At the r²SCAN+U+rVV10 level, cubic Cs4Mn3SnBr12 (space group Im-3m, #229) shows a formation energy from the elements of -1.5 eV/atom. According to r²SCAN+rVV10, tetragonal ZnSnAs2(110) with a cubic InP(110) overlayer (remark: not checked against measurements) has an Ev(InP) - Ev(ZnSnAs2) of -0.48 eV and an Ec(InP) - Ec(ZnSnAs2) of 0.29 eV. According to r²SCAN+rVV10, Fm-3m PbSe(110) on P21/m TiS3(001) has a work of separation (WoS) of 0.351 J/m^2, a shortest film–substrate distance of 3.36 Å and an interface dipole of -0.426 eV. At the r2SCAN level, trigonal BiPtGaO6 (space group P-31c, #163) shows a distance between the nearest gallium and oxygen atoms of 1.96 Å, a distance between the nearest platinum and oxygen atoms of 1.99 Å and a distance between the nearest bismuth and oxygen atoms of 2.18 Å. At the r²SCAN+U level, tetragonal Sr3CrSbO7 (space group I4mm, #107) shows a rigidity modulus of 81.7 GPa, an E of 203 GPa, a Poisson's ratio ν of 0.24, a ρ of 5.65 g/cm³, a modulus of hydrostatic compression of 131 GPa and a universal anisotropic index of 0.21. According to r²SCAN+rVV10, glassy Hf/Bi-doped TiO2 (11 cation % Hf and 8 cation % Bi) (remark: a learned potential made the glass) has an ε∞ of 5.55 and a static relative permittivity of 31.9. According to r²SCAN+rVV10 with HSE06 band edges, Fd-3m Ca2Ta2O7(110) on F-43m InAs(110) has an Ev(Ca2Ta2O7) - Ev(InAs) of -2.35 eV and an Ec(Ca2Ta2O7) - Ec(InAs) of 1.07 eV. At the r2SCAN level, Ca2Rh4PtB4 (space group Fmmm) shows an unscreened Drude plasma energy of 2.47 eV, a lowest bare plasma energy over all polarisations of 2.08 eV, a localized surface plasmon resonance quality factor −ε1/ε2 at 633 nm of 0.20, a solar absorptance of an opaque sample of 47 %, a luminous transmittance T_lum for a 10 nm thin film of 28 % and a width of the energy range where the principal components of Re ε differ in sign of 0.00 eV. According to r²SCAN+SOC, rhombohedral Rh4CoSi2 (space group R-3m, #166) (↑↑ spin arrangement) has a maximum local spin moment of 2.127 μ_B and a maximum absolute local orbital moment of 0.125 μ_B. At the r²SCAN+U level, monoclinic NaVF4 (space group P2_1/c, #14) shows a bulk modulus of 48 GPa. According to r2SCAN, Pd4InSb3 (space group Imm2) has an elastic stiffness constant C11 of 150 GPa, an elastic stiffness constant C12 of 92.6 GPa, an elastic stiffness constant C13 of 109 GPa, an elastic stiffness constant C22 of 161 GPa, an elastic stiffness constant C23 of 93.4 GPa and an elastic stiffness constant C33 of 145 GPa. According to r²SCAN+rVV10 with HSE06 band edges, a Se_i center in orthorhombic BaGa2Se4 (space group Cccm, #66) has a no. of unpaired electrons for defect charge +2 of 0.00, a no. of unpaired electrons for defect charge 0 of 0.00 and a no. of unpaired electrons for defect charge -1 of 1.